{"compound": "zvyagintsevite (PbPd3)", "method": "TPSS", "density of states within about 0.4 eV of the Fermi level [states/eV per atom]": 0.441}
{"compound": "Fe6Ga6Hf", "space_group": "Immm", "system": "neutral Ga vacancy (site 2 of 3), 26-atom cell", "method": "DFT-PBEsol", "density of states within about 0.4 eV of the Fermi level [states/eV per atom]": 0.638, "spin polarisation near the Fermi level [%]": -27.92, "net spin moment of the cell [μB]": 21.32, "largest spin moment on one atom [μB]": 1.922}